BLYP gives tetragonal AgFLi₂O₄S (space group #111) (remark: doubtful: the cell and its end members may not have kept one structure) an energy of mixing from Ag3SO4F and Li3SO4F in the P-43m structure of 48.78 meV/atom.